Simulation summary

We ran r2SCAN meta-GGA on monoclinic Na10TaGaP6 (space group P21/c) and found that its E_form of the lowest-energy stoichiometric antisite pair is 0.04 eV.

When antiperovskite Ca3BiN (space group Pm-3m) (elements: metals) is calculated with r2SCAN meta-GGA, the E_form of the lowest-energy stoichiometric antisite pair is 8.10 eV.